Calculated properties

rhombohedral AlO₆RbSe₂ (#166) by r2SCAN -> self-trapped hole (STH) binding energy 0.81 eV, self-trapped hole (STH) level above Ev 2.21 eV
trigonal BCl₂NSr (#156) by r2SCAN+rVV10 (remark: no self-trapped carrier was found) -> self-trapped hole (STH) binding energy 0.00 eV